DFT results

Ta5Ga2Ge (I4/mcm, tetragonal); r2SCAN meta-GGA; magnetic moment 0.00 μB/atom
matlockite-type TbOCl, (100) face, 3.9 Å thin film; N12-SX; magnetic moment 2.00 μB/atom
Ir8SiAs23 (Pm, monoclinic); r2SCAN meta-GGA; magnetic moment 0.00 μB/atom
Mn2FeIr5 (Amm2, orthorhombic); r2SCAN meta-GGA; magnetic moment 0.00 μB/atom
YGeO2(AsO4) (P2_1/m, monoclinic); r2SCAN meta-GGA; magnetic moment 0.00 μB/atom
RbTl3Cl2F2 (R-3m, rhombohedral); r2SCAN+rVV10; magnetic moment 0.00 μB/atom
RbCu2(SO4)2(OH)·H2O (Cm, monoclinic); r2SCAN meta-GGA; magnetic moment 0.00 μB/atom
Ca6BiS2ClF10 (I4mm); r2SCAN+rVV10; magnetic moment 0.00 μB/atom
FeNi2S4 (C2/m); WC; magnetic moment 0.31 μB/atom
Ca3Fe2O5Cl2 (I4/mmm, tetragonal); r2SCAN meta-GGA; magnetic moment 0.78 μB/atom
Rb3Co2Br8 (R-3m, rhombohedral); r2SCAN+U+rVV10; magnetic moment 0.38 μB/atom
HgTe4 (P3121); r2SCAN+rVV10; magnetic moment 0.00 μB/atom